Simulation summary

When RbRhNpSe3 [P2_1/m] is calculated with r2SCAN+rVV10, the volume of the unit cell is 348.2 Å³ and the number of atoms in the cell is 12.

When Au2Sc2SnS4 [C2/m] is calculated with r2SCAN+rVV10, the conventional cell volume (Z = 12) is 2246 Å³ and the volume per atom is 20.80 Å³.

We ran r2SCAN+D3(BJ) on WZr2S4Se2 [P-6m2] and found that its volume of the unit cell is 200.7 Å³ and its number of formula units Z is 1.

We ran DFT (LDA) on CdCuO2 [P4/mmm] and found that its volume of the conventional unit cell is 43.93 Å³, its number of atoms in the cell is 4 and its volume per atom is 10.98 Å³.

When KFeAs2 [Cm] is calculated with DFT-r2SCAN, the unit cell volume (32 atoms) is 776.0 Å³ and the volume per atom is 24.25 Å³.

We ran PW91 on MgPbZn3S5 [R3m] and found that its unit cell volume (hexagonal axes) is 710.4 Å³ and its number of formula units Z is 3.

We ran r2SCAN+rVV10 on CrO3 (chromic anhydride) [R3] and found that its cell volume V (hexagonal axes) is 721.4 Å³ and its number of formula units Z is 12.

We ran DFT-r2SCAN on GdAu5Cd [I-4m2] and found that its volume of the unit cell is 277.1 Å³, its number of formula units Z is 2 and its volume per atom is 19.79 Å³.

When InGa4Al2As7 [R3m] is calculated with SevenNet-0 (machine-learned potential), the unit cell volume (hexagonal axes) is 1029 Å³, the number of atoms in the cell is 42 and the volume per atom is 24.49 Å³.

When IrBiS [P213] is calculated with PET-MAD-S 1.6 (machine-learned potential), the unit cell volume (12 atoms) is 237.2 Å³.

When CaBi2Te4 [R-3m] is calculated with r2SCANh, the unit cell volume (hexagonal axes, 21 atoms) is 746.8 Å³.

We ran PET-MAD-S 1.6 (machine-learned potential) on Ba3SrIn4P4 [I4mm] and found that its unit-cell volume is 776.8 Å³ and its number of formula units Z is 2.

We ran PET-OMAD-S (machine-learned potential) on SnGeSi6 [Pmm2] and found that its cell volume is 175.0 Å³ and its number of formula units Z is 1.

We ran r2SCAN+rVV10 on Rb2Co3Ga13 [Cmcm] and found that its cell volume V (72 atoms) is 1351 Å³.

When Pb3Hg2Te5 [C2/m] is calculated with vdW-DF-cx, the cell volume V (Z = 2) is 629.4 Å³.

When BiSbTe3 [P2_1/m] is calculated with optB88-vdW, the volume of the unit cell is 377.9 Å³, the number of atoms in the cell is 10 and the volume per atom is 37.79 Å³.

We ran DFT (LDA) on rock salt hafnium(III) nitride [Fm-3m] and found that its unit-cell volume is 88.96 Å³ and its number of atoms in the cell is 8.

When GaN [R-3m] is calculated with DFT-PBEsol, the volume of the unit cell (hexagonal axes) is 142.4 Å³, the number of atoms in the cell is 12 and the volume per atom is 11.86 Å³.

When ordered Nb0.8Ta0.2C [I4/m] is calculated with DFT-PBEsol, the unit cell volume is 220.0 Å³ and the number of atoms in the cell is 20.

When Nb3Ru2Mo2 [R-3m] is calculated with PET-OMAD-S (machine-learned potential), the cell volume V (hexagonal axes) is 327.5 Å³, the number of atoms in the cell is 21 and the volume per atom is 15.59 Å³.

When Ta2SnSe4 [Imm2] is calculated with DFT-PBEsol, the unit cell volume (14 atoms) is 319.8 Å³.

When MnRh6In5 [Cmmm] is calculated with DFT-r2SCAN, the volume of the conventional unit cell is 387.5 Å³ and the number of atoms in the cell is 24.

We ran SOGGA11-X on LiSi2P3 [Imm2] and found that its unit cell volume (12 atoms) is 227.2 Å³ and its volume per atom is 18.94 Å³.

When GaSO3H [P-1] is calculated with DFT-r2SCAN, the unit cell volume (12 atoms) is 158.9 Å³.

We ran DFT-HSE06 on Ag3CuF6 [I4/m] and found that its unit cell volume is 283.8 Å³ and its number of formula units Z is 2.

When Ca2Y6Ga3Si [I4mm] is calculated with r2SCAN+SOC, the cell volume V (24 atoms) is 661.0 Å³.

When Li2ZnSi3 [P3m1] is calculated with DFT-PBE, the cell volume V is 94.39 Å³ and the number of atoms in the cell is 6.

We ran DFT-r2SCAN on Rb4Pt3S5 [R-3] and found that its conventional cell volume (hexagonal axes) is 4064 Å³ and its number of atoms in the cell is 144.

We ran MS1 on Y2Ge2O7 (yttrium digermanate) [C2/m] and found that its volume of the conventional unit cell (Z = 2) is 310.8 Å³.

When GdBi2O4Br [P4/mmm] is calculated with r2SCAN+rVV10, the volume of the unit cell is 138.9 Å³, the number of formula units Z is 1 and the volume per atom is 17.36 Å³.

When KTlTe2 [I4/mcm] is calculated with vdW-DF3-opt1, the unit cell volume is 532.8 Å³ and the number of atoms in the cell is 16.

We ran DFT-r2SCAN on Sc3GaN4 [Pmmm] and found that its unit cell volume is 87.48 Å³ and its number of formula units Z is 1.